DFT results

ScTiH4 (R-3m, No. 166) | r2SCAN+rVV10 | total spin moment: 0.00 μB/formula unit
Cs3NiO2 (P42/mnm) | LDA+SOC | magnetic moment: 1.00 μB per formula unit
Pd2MnNiO4 (C2/m) | HSE06 hybrid DFT (remark: another spin order may be lower) | magnetic moment: 5.09 μB per formula unit
Sc2Ta3Ge4 (Pnma, No. 62) | r2SCAN meta-GGA | magnetic moment: 0.00 μB/formula unit